Calculated properties

[GGA-PBEsol] PbSi7C2 (space group Imm2): density = 4.551 g/cm³, mean distance to the closest neighbouring atom = 2.145 Å, a = 3.061 Å, b lattice parameter = 20.71 Å, c = 4.924 Å, ⟨d⟩ from the Pb site to its 4 NNs = 2.745 Å
[r²SCAN] WSb6O12 (space group R-3, No. 148): density = 4.75 g/cm³, decomposition energy ΔEd (compound minus competing phases) = 109 meV atom⁻¹, atomization energy per atom = 4.52 eV atom⁻¹
[r²SCAN+rVV10] amorphous Ta0.59Al0.18Zr0.18Si0.05O2.21 (remark: a learned potential made the glass): density = 6.45 g/cm³
[r²SCAN+rVV10] amorphous Hf0.52Y0.48O1.76 (remark: a learned potential made the glass): density = 7.50 g/cm³